Within DFT (r2SCAN), aluminum tin selenide (Al2SnSe) in I-42d, tetragonal (remark: doubtful) is found to have a CBM effective mass of 0.11 mₑ.
Within N12, CuAlI4 in I-4 is found to have a CBM effective mass of 0.44 mₑ.